First-principles data

Compound, Space group, Case, Functional, Result
Cu2MgSiSeS3, Cm, "(001) surface, ending in half a plane of Cu over SeS, from the bulk band edges", DFT-r2SCAN, valence band maximum below the vacuum level 4.99 eV
Be2SnSiAs4, I-4, Cr at the Sn position, r2SCAN with HSE06 band edges, transition level ε(0/-) measured from the VBM 0.69 eV; transition level ε(0/-) measured down from the CBM 0.62 eV
Ba2Fe5Ge4 (barium iron germanide), P-1, -, DFT-r2SCAN, highest spin moment in any atom-centred sphere 2.86 Bohr magnetons
tetragonal TiAl3 (001) on hexagonal CuS (0001), -, -, r2SCAN+rVV10, ideal work of separation 3.12 J m-2; minimum distance across the interface d_min 2.22 Å; interfacial contact potential 0.570 eV